Calculated properties

Bi4Ca3Zn2 in C2/m
functional: r²SCAN+rVV10
unscreened free-electron (Drude) plasma energy: 2.58 eV
minimum Drude plasma frequency over polarization directions: 1.67 eV
lowest plasmon energy: 11.82 eV
total solar absorptance of an opaque surface: 57 %
visible light transmission (VLT) through a 10 nm film: 22 %
spectral extent of optical hyperbolicity: 0.11 eV

InLaPtRh in P-6m2
functional: DFT-r2SCAN
unscreened free-electron (Drude) plasma energy: 3.94 eV
minimum Drude plasma frequency over polarization directions: 3.23 eV
lowest plasmon energy: 11.71 eV
−Re(ε)/Im(ε) at a wavelength of 633 nm: 0.10
total solar absorptance of an opaque surface: 41 %
visible light transmission (VLT) through a 10 nm film: 28 %

BaPdSr in C2/m
functional: r²SCAN+rVV10
unscreened free-electron (Drude) plasma energy: 2.22 eV
minimum Drude plasma frequency over polarization directions: 2.11 eV
lowest plasmon energy: 5.99 eV
−Re(ε)/Im(ε) at a wavelength of 633 nm: 0.33
total solar absorptance of an opaque surface: 49 %
visible light transmission (VLT) through a 10 nm film: 48 %

DyLiSn in P63mc
functional: DFT-r2SCAN
unscreened free-electron (Drude) plasma energy: 1.85 eV
minimum Drude plasma frequency over polarization directions: 1.67 eV
lowest plasmon energy: 13.33 eV
total solar absorptance of an opaque surface: 53 %
visible light transmission (VLT) through a 10 nm film: 29 %
spectral extent of optical hyperbolicity: 0.00 eV

MoZn5Zr6 in Cmmm
functional: DFT-r2SCAN
unscreened free-electron (Drude) plasma energy: 2.54 eV
minimum Drude plasma frequency over polarization directions: 1.94 eV
lowest plasmon energy: 15.75 eV
total solar absorptance of an opaque surface: 45 %
visible light transmission (VLT) through a 10 nm film: 17 %
spectral extent of optical hyperbolicity: 0.00 eV

PtGa in P213
functional: DFT-r2SCAN
unscreened free-electron (Drude) plasma energy: 3.31 eV
lowest plasmon energy: 18.17 eV
total solar absorptance of an opaque surface: 46 %
visible light transmission (VLT) through a 10 nm film: 19 %
average imaginary part of the interband relative permittivity (800–2500 nm): 26

CLa2PdRu in P4/mmm
functional: DFT-r2SCAN
unscreened free-electron (Drude) plasma energy: 4.48 eV
minimum Drude plasma frequency over polarization directions: 3.34 eV
lowest plasmon energy: 8.28 eV
−Re(ε)/Im(ε) at a wavelength of 633 nm: 0.16
total solar absorptance of an opaque surface: 46 %
visible light transmission (VLT) through a 10 nm film: 31 %

C3N3S2Ti8 in P-3m1
functional: DFT-r2SCAN
unscreened free-electron (Drude) plasma energy: 2.77 eV
minimum Drude plasma frequency over polarization directions: 2.38 eV
lowest plasmon energy: 16.74 eV
−Re(ε)/Im(ε) at a wavelength of 633 nm: 0.60
total solar absorptance of an opaque surface: 41 %
visible light transmission (VLT) through a 10 nm film: 39 %

TiIrGa2 in Cmcm
functional: DFT-r2SCAN
unscreened free-electron (Drude) plasma energy: 3.99 eV
minimum Drude plasma frequency over polarization directions: 2.92 eV
lowest plasmon energy: 18.78 eV
−Re(ε)/Im(ε) at a wavelength of 633 nm: 0.05
total solar absorptance of an opaque surface: 42 %
visible light transmission (VLT) through a 10 nm film: 25 %

Ge3PtSr in I4mm
functional: DFT-r2SCAN
unscreened free-electron (Drude) plasma energy: 4.79 eV
minimum Drude plasma frequency over polarization directions: 4.19 eV
lowest plasmon energy: 14.41 eV
total solar absorptance of an opaque surface: 42 %
visible light transmission (VLT) through a 10 nm film: 30 %
spectral extent of optical hyperbolicity: 0.00 eV

BaRu4B4 in P42/n
functional: DFT-r2SCAN
unscreened free-electron (Drude) plasma energy: 2.27 eV
minimum Drude plasma frequency over polarization directions: 2.12 eV
lowest plasmon energy: 19.41 eV
total solar absorptance of an opaque surface: 47 %
visible light transmission (VLT) through a 10 nm film: 22 %
spectral extent of optical hyperbolicity: 0.00 eV

Al2Ca5 in Ibam
functional: DFT-r2SCAN
unscreened free-electron (Drude) plasma energy: 1.42 eV
minimum Drude plasma frequency over polarization directions: 1.02 eV
lowest plasmon energy: 10.51 eV
−Re(ε)/Im(ε) at a wavelength of 633 nm: 0.46
total solar absorptance of an opaque surface: 41 %
visible light transmission (VLT) through a 10 nm film: 33 %